Computed values

With r²SCAN, we obtain for rhombohedral Li$_{3}$Ca$_{3}$Pr$_{3}$Mg$_{17}$Zn$_{3}$ (space group R3m, no. 160) a conventional cell volume (hexagonal axes) of 2111 Å³ and a number of atoms in the cell of 87.